Computed values

At the MACE-MPA-0 (machine-learned potential) level, PdNiCuIn₂ in P3m1 shows a unit cell volume of 87.54 Å³, a number of atoms in the cell of 5 and a volume per atom of 17.51 Å³.
According to MACE-MPA-0 (machine-learned potential), ordered Ta₁.₅Nb₁.₅Ir in R32 has a unit cell volume (hexagonal axes, 24 atoms) of 412.6 Å³.
At the r²SCAN+rVV10 level, C₁₅H₁₈O₅ in P2₁ shows a unit cell volume of 652.1 Å³ and a number of atoms in the cell of 76.
At the r2SCAN level, ordered Hf₀.₅Ti₀.₅O₂ in P2₁/c shows a unit cell volume of 256.6 Å³ and a number of atoms in the cell of 24.
According to PET-OMat-S (machine-learned potential), CSi₅ in Imm2 has a volume of the unit cell (12 atoms) of 197.9 Å³.
According to PET-MAD-S 1.6 (machine-learned potential), cubic K2SnBr6 in Fm-3m has a volume of the unit cell of 1190 Å³ and a number of formula units Z of 4.
According to PBEsol, TaPt₅Zn in P4/mmm has a cell volume V (Z = 1) of 109.8 Å³.
According to PBEsol, MgSc₂In in Fm3̄m has a unit cell volume (16 atoms) of 347.1 Å³.
At the PBEsol level, MgPbN₂ in R3̄m shows a unit cell volume (hexagonal axes, Z = 3) of 148.3 Å³.
According to r2SCAN, InScO₂ in C2/m has a unit cell volume (Z = 2) of 122.0 Å³.
According to EAM (force field), TiTaMo₆ in Amm2 has a unit cell volume (16 atoms) of 257.1 Å³.
At the MS0 level, pyrochlore-type scandium disilicate shows a cell volume V of 808.7 Å³ and a number of formula units Z of 8.
At the r2SCAN level, NaPd₃O₆ in C2/m shows a conventional cell volume (Z = 4) of 561.2 Å³ and a volume per atom of 14.03 Å³.
At the PBE+D3 level, PbLa₂Cu₂O₆ in I4/mmm shows a conventional cell volume of 298.8 Å³ and a number of atoms in the cell of 22.
At the r²SCAN+rVV10 level, KPbPS₄ in Pnma shows a unit cell volume (28 atoms) of 715.1 Å³.
According to r2SCAN, YHOSe in P2₁/m has a cell volume of 134.2 Å³ and a number of formula units Z of 2.